Tl8NpS6 (R-3); r2SCAN+rVV10; total magnetic moment per atom: 0.00 μB/atom
Al3VO6 (No. 33), (011) face; r2SCAN+U (remark: may be polar); specific surface energy: 1.53 J/m2